Simulation summary

LaMn$_{2}$Al$_{10}$ [Cmcm, No. 63] / r2SCAN / net magnetic moment: 0.0 μB per atom
MnOs2Al3 [Cmmm], on the lattice of MnFe2Al3 / MS1 / net magnetic moment: 0.0 μB per atom
Ti2RuO [P4/nmm] / r2SCAN / net magnetic moment: 0.0 μB per atom
Sr$_{2}$CeMnO$_{6}$ [P2$_{1}$/c, No. 14] / r2SCAN+U / net magnetic moment: 0.0 μB per atom
Rb$_{2}$Te$_{2}$ [Pbam, No. 55] / HSEsol / net magnetic moment: 0.0 μB per atom
IrPt$_{8}$ [I4/mmm, No. 139] / r2SCAN / net magnetic moment: 0.1 μB per atom
Fe$_{3}$Rh$_{3}$Pt$_{2}$ [Pmmm, No. 47] / r2SCAN / net magnetic moment: 0.4 μB per atom
high-pressure clinoenstatite (magnesium metasilicate) / r2SCAN / net magnetic moment: 0.0 μB per atom